crystal; space group; case; method; remark; result
ordered Ga0.2Al0.8As; #36; -; HSE06; -; "calculated E_g^dir 2.32 eV; calculated energy gap including spin-orbit interaction 2.05 eV"
HgZn2Te3; #9; F incorporated on the Te sublattice, Wyck. 4a, frac. coords. 0.14 0.09 0.39; r2SCAN+rVV10 with HSE06 band edges; -; "(+/-) level relative to the valence band maximum 0.67 eV; (+/-) level's depth below the conduction band minimum 0.77 eV"
wurtzite beryllia; #186; H in an interstitial position; HSE06; shallow levels aren't counted; "highest stable charge state 1 e; min. stable charge state -1 e"
SrRuO3 (SRO); #62; dilute Pt impurity; r2SCAN; it replaces Ru; "dissolution energy at saturation 0.84 eV; solute misfit volume 2.1 Å³ per solute atom"